Calculated properties

Formula & Space group & Case & Theory & Remark & Result \\
\hline
WNi$_9$Sn$_2$ & P4/mmm, No. 123 & - & PBEsol & - & mean density of states in a window of roughly ±0.4 eV centred on E$_F$ 0.775 states/eV per atom \\
PtPd$_2$Al & Fmmm, No. 69 & substitutional Ni on the Al site, 1 in 8 & PBEsol & - & mean density of states in a window of roughly ±0.4 eV centred on E$_F$ 0.772 states/eV per atom; spin polarisation in the vicinity of the Fermi level -9.92 %; net spin magnetization integrated over the cell 1.477 μB; largest on-site spin moment 0.833 μB \\
NbWRu6Si4 & No. 139 & +1% uniaxial strain along [001] & r²SCAN & - & mean density of states in a window of roughly ±0.4 eV centred on E$_F$ 0.483 states/eV per atom; strain energy 1.237 meV/atom; stress along the uniaxial loading direction (positive for tension) 2.970 GPa \\
Y8AuGe5 & I-4 & As substituting for Ge (site 1 of 2), 1 in 10 & r²SCAN & - & mean density of states in a window of roughly ±0.4 eV centred on E$_F$ 0.502 states/eV per atom \\
Ni$_3$In$_2$Se$_2$ shandite & - & - & vdW-DF-C09 & - & mean density of states in a window of roughly ±0.4 eV centred on E$_F$ 0.532 states/eV per atom \\
W$_3$SnS$_4$Se$_4$ & Pm, No. 6 & substitutional P on the S site (site 1 of 4), 1 in 8 & r2SCAN+D3(BJ) & - & mean density of states in a window of roughly ±0.4 eV centred on E$_F$ 0.301 states/eV per atom \\
Ti$_2$ZrMoS$_8$ & P2/m, No. 10 & -2.25% uniaxial strain along [100] & HSE06 & - & mean density of states in a window of roughly ±0.4 eV centred on E$_F$ 0.103 states/eV per atom; spin polarisation in the vicinity of the Fermi level 73.05 %; largest on-site spin moment 1.470 μB \\
MnAuLi & I4mm, No. 107 & spins parallel & PBEsol & - & mean density of states in a window of roughly ±0.4 eV centred on E$_F$ 0.404 states/eV per atom; spin polarisation in the vicinity of the Fermi level -31.08 %; largest on-site spin moment 3.840 μB \\
YAu$_5$ & F-43m, No. 216 & - & r²SCAN & - & mean density of states in a window of roughly ±0.4 eV centred on E$_F$ 0.470 states/eV per atom \\
6R-tantalum(IV) selenide & R3m, No. 160 & substitutional Pb on the Ta site (site 2 of 2), 1 in 8 & r2SCAN+rVV10 & - & mean density of states in a window of roughly ±0.4 eV centred on E$_F$ 0.472 states/eV per atom \\
neptunium trihydride & P-3m1, No. 164 & substitutional Sr on the Np site, 1 in 12 & r²SCAN & - & mean density of states in a window of roughly ±0.4 eV centred on E$_F$ 0.348 states/eV per atom; spin polarisation in the vicinity of the Fermi level 1.94 %; net spin magnetization integrated over the cell 4.557 μB; largest on-site spin moment 3.722 μB \\
hafnium dodecaboride & Fm-3m, No. 225 & - & AM05 & - & mean density of states in a window of roughly ±0.4 eV centred on E$_F$ 0.098 states/eV per atom \\
cubic perovskite BaMoO3 & Pm-3m & Te substituting for Mo, 25% Te & AM05 & doubtful: the cell's symmetry or starting geometry may have kept it from a lower structure & mean density of states in a window of roughly ±0.4 eV centred on E$_F$ 0.360 states/eV per atom \\
Fe$_3$Co$_2$Ni$_3$B$_4$ & Cm, No. 8 & - & optPBE-vdW & - & mean density of states in a window of roughly ±0.4 eV centred on E$_F$ 0.832 states/eV per atom; spin polarisation in the vicinity of the Fermi level -29.52 %; largest on-site spin moment 1.874 μB \\
Ta2NbC3 & Cmcm & - & PBEsol & - & mean density of states in a window of roughly ±0.4 eV centred on E$_F$ 0.316 states/eV per atom \\
Heusler MnCo$_2$Ge & - & substitutional Ga on the Mn site, 1 in 8 & optB86b-vdW & - & mean density of states in a window of roughly ±0.4 eV centred on E$_F$ 0.420 states/eV per atom; net spin magnetization integrated over the cell 36 μB; largest on-site spin moment 3.001 μB \\
Zr$_5$ScC$_3$ & Cm, No. 8 & - & r2SCAN+rVV10 & - & mean density of states in a window of roughly ±0.4 eV centred on E$_F$ 0.489 states/eV per atom; ΔH$_{mix}$ relative to Sc$_2$C (R-3m) and Zr$_2$C (R-3m) -6.675 meV/atom \\
RuNi$_3$Si$_8$ & Fmmm, No. 69 & substitutional As on the Si site, 1 in 16 & HSEsol & - & mean density of states in a window of roughly ±0.4 eV centred on E$_F$ 0.169 states/eV per atom \\
RuTi & R-3m, No. 166 & - & BEEF-vdW & - & mean density of states in a window of roughly ±0.4 eV centred on E$_F$ 0.322 states/eV per atom \\
Sr$_2$Ca$_2$Ga$_3$GeN$_4$ & Pm, No. 6 & - & PBEsol & - & mean density of states in a window of roughly ±0.4 eV centred on E$_F$ 0.175 states/eV per atom \\
Ti3NbN & Pm-3m & neutral Nb interstitial, 35-atom cell & optB88-vdW & - & mean density of states in a window of roughly ±0.4 eV centred on E$_F$ 0.842 states/eV per atom \\
CoAg$_6$Al & P4/mmm, No. 123 & on the lattice of CoPt6Al & r²SCAN & doubtful & mean density of states in a window of roughly ±0.4 eV centred on E$_F$ 0.302 states/eV per atom \\
Pt$_9$Pd$_2$Au & P4/mmm, No. 123 & - & r2SCAN+rVV10 & - & mean density of states in a window of roughly ±0.4 eV centred on E$_F$ 1.374 states/eV per atom \\
Sb2Ga3BP6 & Pmm2 & - & HSE06 & - & mean density of states in a window of roughly ±0.4 eV centred on E$_F$ 0.089 states/eV per atom \\